DFT results

Within r2SCAN, Mg4P6N12Te in I-43m (at 300 K) is found to have a lattice thermal conductivity κ_l in the absence of isotopic disorder of 24 W/(m K), an isochoric volumetric heat capacity of 1.89 MJ/(m³ K), a specific-heat-weighted anharmonic phonon linewidth in percent of frequency of 0.59 and a cubic-to-harmonic force ratio in percent at classical thermal displacements of 12.